First-principles data

At the optB88-vdW level, ordered Mg$_{0.5}$Zn$_{0.5}$MoN$_{2}$ (P$\bar{3}$m1) shows an effective mass of electrons of 0.71 m₀.
According to r²SCAN, LiBa7Ir8F48 (P1) has a mean atomic volume of 14.3 Å^3/atom.